DFT results

## Sc3 W1 Zn2 (P4/mmm)
HSE12s results
remark: doubtful: it relaxed to a cell whose proportions differ from the given one's by over 8%
unit cell volume: 113.3 Å³
number of formula units Z: 1